- beta-SrHN(010) surface, 9.7 Å thick film: DFT (PBEsol) surface energy 0.80 J/m²
- LaMgAl4(11-23) surface (P6/mmm): r2SCAN meta-GGA surface energy 1.08 J/m²
- Rh2Pt (I4/mmm), (100) surface, 5.4 Å film: r2SCAN meta-GGA surface energy 2.50 J/m²
- VPd6Al(113) surface (P4/mmm): r2SCAN meta-GGA surface energy 1.72 J/m²
- CuGaSeS(11-1) surface (Cc): r2SCAN meta-GGA surface energy 0.49 J/m²
- Rh2Pt7(10-10) surface (P-31m), 16.5 Å thick film: HSE06 hybrid DFT (remark: doubtful: it includes the strain energy of another functional's geometry) surface energy 2.06 J/m²
- Ag2Se(001) surface (P2_12_12_1): r2SCAN+rVV10 surface energy 0.66 J/m²
- guyanaite (CrO(OH)) (Pmn2_1), (010) facet: r2SCAN+U surface energy 1.18 J/m²